{"compound": "cobalt metagermanate", "space_group": "R32", "system": "AFM, alternating (10-10) planes", "method": "BEEF-vdW", "remark": "doubtful: it includes the strain energy of another functional's geometry", "relative energy (reference: run with ferromagnetic initial moments) [meV per Co atom]": -1.26}